{"compound": "CdZrF6", "space_group": "R-3", "method": "r2SCAN+U", "volume [Å³ per atom]": 17.4}
{"compound": "InAlO3 (indium aluminum oxide)", "space_group": "R3m", "system": "+2.4% biaxial strain parallel to (0001)", "method": "GW (G0W0 from PBE)", "theoretical smallest direct gap [eV]": 3.856}
{"compound": "SrCo2O4 (strontium cobalt oxide)", "space_group": "Ama2", "method": "r2SCAN+U", "density [g/cm³]": 4.49}
{"compound": "NiFe2OsO6 (nickel iron osmium oxide)", "space_group": "R3", "method": "r2SCAN meta-GGA", "largest atomic moment [μB]": 3.70, "magnetisation [T]": 0.00, "size of the spin polarisation at Fermi level [%]": 70, "lead of parallel spins over the best other order [meV per magnetic atom]": -65}